Calculated properties

Task: estimate the SevenNet-0 (machine-learned potential) result for PbLa$_{2}$Se$_{3}$ (No. 164) (remark: without LO-TO splitting).
Answer: highest-frequency Γ mode without LO–TO splitting 152 cm⁻¹

Q: What does DFT (r2SCAN) give for AgZnAlF6 (P-31c) (remark: without LO-TO splitting)?
A: The highest-frequency Γ mode without LO–TO splitting is 649 cm⁻¹.

Task: estimate the r2SCAN with spin–orbit coupling result for valence-band holes in AgBiSeS (No. 186) (remark: The undoped crystal's own electrons and holes change the coefficient by 10 μV/K or more up to 10¹⁹ per cm³ at 600 K and up to 10²⁰ at 900 K, and the second set's often at heavier doping and lower temperature too. Those values, of which some even have their sign reversed, hang on the gap, and on giving electrons and holes the same relaxation time. r2SCAN usually makes a gap too narrow. HSE06 gives these bands a gap of 0.85 eV).
Answer: Seebeck coefficient at 300 K and a carrier concentration of 1e+18 cm⁻³ 695 uV/K, Seebeck coefficient at 300 K and a carrier concentration of 1e+19 cm⁻³ 498 uV/K, Seebeck coefficient at 300 K and a carrier concentration of 1e+20 cm⁻³ 305 uV/K and Seebeck coefficient at 300 K and a carrier concentration of 1e+21 cm⁻³ 138 uV/K

Task: estimate the DFT (r2SCAN) result for Sc$_{5}$NbC$_{4}$ (No. 12).
Answer: average Bader charge of Nb 1.87 e and average Bader charge of C -2.10 e

Q: What does r2SCAN+rVV10 give for Mn$_{3}$PS$_{8}$ (No. 166) (at 600 kelvin)?
A: The κ$_{ph}$ ∥ a is 21 W/mK, the lattice thermal conductivity along the b axis is 21 W/mK and the lattice part of the thermal conductivity along c is 1.4 W/mK.

Task: estimate the DFT (r2SCAN) result for Li2MgPd3O8 (R-3m).
Answer: electron effective mass for density of states calculations 3.7 m0, effective density of states at the conduction band edge at 300 K 1.8e+20 cm⁻³, energy separation between the two lowest conduction bands 0.11 eV, effective hole mass 4.1 m0, effective hole mass for density of states calculations 9.0 m0 and N$_{v}$ at 300 K 6.8e+20 cm⁻³

Q: What does DFT (r2SCAN) give for N-melilite (Y$_{2}$Si$_{3}$O$_{3}$N$_{4}$)?
A: The E above hull is 26 meV/atom, the E$_{coh}$ per atom is 6.50 eV per atom and the mass per unit volume is 4.30 g/cm³.

Q: What does DFT (r2SCAN) give for HfTi$_{4}$Al (No. 65)?
A: The average Bader charge of Ti is 0.36 e and the average Bader charge of Al is -1.18 e.

Task: estimate the DFT (r2SCAN) result for Ti$_{5}$ZnSn$_{3}$ (No. 193).
Answer: Bader volume averaged over Ti sites 12.3 Å³, Bader volume averaged over Zn sites 17.9 Å³ and Bader volume averaged over Sn sites 27.5 Å³

Q: What does hybrid DFT (HSE06) give for Be$_{2}$SnSiAs$_{4}$ (001) (No. 82) (terminated by half a layer of BeSn, with 2 As beneath, from the bulk band edges)?
A: The surface IP is 4.9 eV.

Q: What does r2SCAN+U give for CaV$_{3}$O$_{5}$ (No. 11)?
A: The modulus of rigidity (G) is 89.8 GPa, the E-modulus is 230 GPa, the Poisson ratio is 0.28, the mass per unit volume is 4.77 g/cm³, the bulk modulus (K) is 172 GPa and the A$_{U}$ is 0.27.

Q: What does DFT (r2SCAN) give for the (150) surface of Hf3GaC (Cmcm)?
A: The surface energy is 2.2 J/m^2.

Task: estimate the r2SCAN+rVV10 result for Y$_{5}$Bi$_{4}$Te (No. 87).
Answer: CIE L* 70, CIELAB a* -1, yellowness (b*) 1 and CIE 1976 a,b chroma 1

Q: What does DFT (r2SCAN) give for Cs3KSn2Zn2 (Pm)?
A: The electron m* at 10° relative to the a axis is 0.80 m0, the electron effective mass m$_{e}$* along the b direction is 0.81 m0 and the effective electron mass at 10° to the ab-plane normal is 2.7 m0.

Q: What does r2SCAN with spin–orbit coupling give for KTi(CO3)(PO4) (P21)?
A: The valence-band spin splitting Δ$_{v}$ is 0.00 meV and the conduction-band spin splitting Δ$_{c}$ is 3 meV.

Task: estimate the DFT (r2SCAN) result for α-NaVO$_{2}$.
Answer: mass per unit volume 4.27 g/cm³

Q: What does r2SCAN with HSE06 band edges give for Y-site Cr (Cr$_{Y}$) in YPS$_{4}$ (No. 142) (at (0, 0.25, 0.38), Wyckoff 8a) (remark: further charges may be stable)?
A: The no-phonon line energy for hole trapping by the defect in charge state -1 is 1.72 eV, the d$_{FC}$ (hole capture, initial charge state -1) is 0.59 eV, the mean phonon energy ħω for hole capture at q = -1 is 28 meV, the S (Huang–Rhys, lower bound) for h⁺ capture at q = -1 is 21.4, the classical energy barrier for hole capture by multiphonon emission at charge -1 is 0.54 eV and the peak emission energy E$_{em}$ for hole capture at charge -1 (if radiative) is 1.13 eV.

Q: What does DFT (r2SCAN) give for CsCl-type PuRu?
A: The CIE L* is 79, the CIELAB a* is 3, the yellowness (b*) is 0.00 and the CIE 1976 a,b chroma is 3.

Task: estimate the DFT (r2SCAN) result for Zr$_{4}$FeRu$_{3}$ (No. 123).
Answer: Bader volume averaged over Zr sites 13.4 Å³, Bader volume averaged over Fe sites 18.1 Å³ and Bader volume averaged over Ru sites 21.6 Å³

Q: What does DFT (r2SCAN) give for SrGa$_{2}$(P$_{2}$O$_{7}$)$_{2}$ (No. 2)?
A: The root-mean-square displacement of Sr along one axis at 0 K is 0.047 Å, the root-mean-square displacement of Ga along one axis at 0 K is 0.037 Å, the root-mean-square displacement of P along one axis at 0 K is 0.039 Å and the root-mean-square displacement of O along one axis at 0 K is 0.056 Å.

Q: What does r2SCAN+rVV10 with HSE06 band edges give for CuGaO$_{2}$(01-12) with a SrHfO$_{3}$(010) overlayer?
A: The ΔE$_{v}$ (film relative to the substrate) is -2.34 eV and the ΔE$_{c}$ (film relative to the substrate) is 0.96 eV.

Q: What does an optimally tuned hybrid (PBE-based, with a spin-orbit correction) give for Cu2CdSiTeSe3 (Cm)?
A: The calculated difference between the minimum direct gap and the fundamental gap with the optimally tuned hybrid functional is 0.00 eV.

Q: What does r2SCAN+U give for MgFeP$_{2}$O$_{7}$ (No. 2) (at 600 kelvin)?
A: The lattice component of thermal conductivity (κ$_{l}$) is 2.8 W/mK, the κ$_{lat}$ without phonon-isotope scattering is 2.9 W/mK, the lattice contribution to the thermal conductivity with 100 nm grains is 2.4 W/mK, the lattice thermal diffusivity α$_{L}$ is 0.92 mm²/s, the constant-volume volumetric heat capacity ρc_v is 3.09 MJ/(m³ K) and the heat-capacity-weighted anharmonic phonon linewidth as a percentage of frequency is 4.0.

Task: estimate the r2SCAN+U result for NaMg$_{5}$Ni$_{2}$O$_{8}$ (No. 12).
Answer: B$_{0}$ 166 GPa